DFT results

## ZrMoV2N4 in P-6m2
MACE-MPA-0 (machine-learned potential) results
volume: 10.1 Å³/atom